Simulation summary

Crystal & Symmetry & Method & Remark & Result \\
\hline
Mo-Rh-Co-Ni compound Mo$_{4}$Rh$_{8}$Co$_{3}$Ni & Cm & optB88-vdW & another spin order may be lower & net magnetic moment 2.00 μB/formula unit \\
MoReS3Se & P3m1 & r2SCAN+rVV10 & another spin order may be lower & net magnetic moment 0.82 μB/formula unit \\
C$_{22}$H$_{20}$CuN$_{4}$O$_{6}$ & P$\bar{1}$ & r2SCAN+rVV10 & - & magnetic moment per formula unit 1.00 μB \\
BaMgNi & P21/m & r2SCAN+rVV10 & - & net moment per formula unit 0.00 μB \\